DFT results

| Crystal | Symmetry | Case | Method | Result |
|---|---|---|---|---|
| Ca2Mo3O8 | #2 | - | r2SCAN+U | formation energy -2.47 eV/atom |
| copper dioxide | #15 | - | hybrid DFT (HSE06) | mean altermagnetic splitting in HSE06 0.261 eV |
| Ti4C3 | R-3m | - | DFT (r2SCAN) | permittivity at 633 nm (ε1) 6.2; permittivity at 633 nm (ε2) 20 |
| Cu2Ag3 | #71 | constrained to the Au2Ag3 lattice | DFT (r2SCAN) | lowest optical phonon at the zone centre (negative if imaginary) 33.39 cm⁻¹ |